Calculations on the Mg(Ga)-As(N) associate in wurtzite GaN (space group P63mc, #186) with HSE06 (remark: As_N–Mg_Ga can rearrange into a lower defect) yield a (-/0) level relative to the valence band maximum of 1.31 eV and a (-/0) level's depth below the conduction band minimum of 1.89 eV.